Task: estimate the r2SCAN result for the (10-11) surface of C40 TaGe<sub>2</sub>.
Answer: work function Φ 4.6 eV

Q: What does r2SCAN+U give for MoCaSbO<sub>6</sub> (space group No. 15)?
A: The elastic modulus c<sub>46</sub> is 14.1 GPa.

Q: What does r2SCAN give for Ca2Rh4Sn3Sb (space group P-4m2)?
A: The 4d-projected electron count per Rh site in the occupied bands is 8.6, the E<sub>F</sub>-referenced center of mass of the occupied Rh 4d partial DOS is -2.50 eV, the 5s-projected electron count per Sn site in the occupied bands is 1.4, the E<sub>F</sub>-referenced center of mass of the occupied Sn 5s partial DOS is -7.93 eV, the 5p-projected electron count per Sn site in the occupied bands is 2.8 and the E<sub>F</sub>-referenced center of mass of the occupied Sn 5p partial DOS is -3.18 eV.

Task: estimate the r2SCAN+D4 result for the (01-12) surface of Mo<sub>6</sub>W (space group No. 166).
Answer: surface formation energy 3.7 J m⁻²

Task: estimate the r2SCAN with HSE06 band edges result for a substitutional P impurity at the S site in HP2-SiS<sub>2</sub> (Wyckoff position 4e (0.41, 0.14, 0.58), at the chemical potential limit most favorable to the defect).
Answer: defect formation energy at the valence band maximum (q = +1) 0.49 eV, defect formation energy at the valence band maximum (q = 0) 1.20 eV and defect formation energy at the valence band maximum (q = -1) 3.41 eV

Q: What does r2SCAN give for BiMn<sub>4</sub>Sb<sub>3</sub> (space group No. 25) (remark: metallic, and in good metals electrons carry most of the heat)?
A: The bulk/shear modulus ratio is 1.64, the speed of sound (longitudinal) is 3.57 km s⁻¹, the transverse sound velocity is 2.07 km s⁻¹, the Debye-averaged speed of sound is 2.30 km s⁻¹, the T<sub>D</sub> is 243 K and the glass limit of κ<sub>lat</sub> is 0.54 W m⁻¹ K⁻¹.

Q: What does r2SCAN+rVV10 give for C<sub>26</sub>H<sub>30</sub>N<sub>8</sub>O<sub>6</sub>S<sub>2</sub> (space group No. 2)?
A: The S-site V<sub>zz</sub> is -1.54 ×10²¹ V/m², the EFG asymmetry parameter η at the S site is 0.39, the magnitude of e²qQ/h at the S site is 2.59 MHz and the frequency of the uppermost S NQR line is 1.33 MHz.

Task: estimate the r2SCAN result for ReEuBa<sub>2</sub>O<sub>6</sub> (space group No. 225).
Answer: ratio of absorption cross-section to particle volume for a small sphere suspended in water at wavelengths of 400 to 700 nm 0.26 μm²/μm³ and ratio of absorption cross-section to particle volume for a small sphere suspended in water at wavelengths of 700 to 1350 nm 19 μm²/μm³